Simulation summary

According to r²SCAN shifted to the HSE06 gap, orthorhombic barium indium oxide Ba4In6O13 (space group Iba2) has a calculated onset above band gap of 1.08 eV, an onset of direct absorption at 10 per μm of 3.73 eV, a direct absorption at 589 nm of 0.00 per μm and an efficiency of an ideal solar cell 0.5 μm thick by direct absorption of 4.7 %.
According to r²SCAN+U shifted to the HSE06 gap, monoclinic rubidium manganese oxide Rb2Mn3O4 (space group C2/c) has a calculated onset above band gap of 0.14 eV, an onset of direct absorption at 10 per μm of 4.59 eV, a direct absorption at 589 nm of 0.00 per μm and an efficiency of an ideal solar cell 0.5 μm thick by direct absorption of 13.1 %.
At the r²SCAN+rVV10 shifted to the HSE06 gap level, AuSbSe (space group Pc) shows a calculated onset above band gap of 0.17 eV, an onset of direct absorption at 10 per μm of 1.52 eV, a direct absorption at 589 nm of 36 per μm and an efficiency of an ideal solar cell 0.5 μm thick by direct absorption of 19.2 %.
At the r²SCAN shifted to the HSE06 gap level, monoclinic potassium chromium tin sulfide KCrSnS4 (space group Pm) shows a calculated onset above band gap of 0.61 eV, an onset of direct absorption at 10 per μm of 3.06 eV, a direct absorption at 589 nm of 0.00 per μm and an efficiency of an ideal solar cell 0.5 μm thick by direct absorption of 7.9 %.
At the r²SCAN+rVV10 shifted to the HSE06 gap level, monoclinic Pb4Te2SeS (space group P2/m) shows a calculated onset above band gap of 0.31 eV, an onset of direct absorption at 10 per μm of 1.77 eV, a direct absorption at 589 nm of 30 per μm and an efficiency of an ideal solar cell 0.5 μm thick by direct absorption of 23.6 %.
At the r²SCAN shifted to the HSE06 gap level, triclinic silver niobium vanadium sulfide Ag2NbV2S6 (space group P-1) shows a calculated onset above band gap of 0.18 eV, an onset of direct absorption at 10 per μm of 1.14 eV, a direct absorption at 589 nm of 29 per μm and an efficiency of an ideal solar cell 0.5 μm thick by direct absorption of 23.3 %.
According to r²SCAN+rVV10 shifted to the HSE06 gap, tetragonal lanthanum tantalum sulfide LaTaS4 (space group I41/amd) has a calculated onset above band gap of 0.49 eV, an onset of direct absorption at 10 per μm of 3.32 eV, a direct absorption at 589 nm of 0.00 per μm and an efficiency of an ideal solar cell 0.5 μm thick by direct absorption of 4.3 %.
At the r²SCAN+rVV10 shifted to the HSE06 gap level, RbLi2VSe4 (space group I-42m) shows a calculated onset above band gap of 0.01 eV, an onset of direct absorption at 10 per μm of 2.16 eV, a direct absorption at 589 nm of 8.1 per μm and an efficiency of an ideal solar cell 0.5 μm thick by direct absorption of 25.6 %.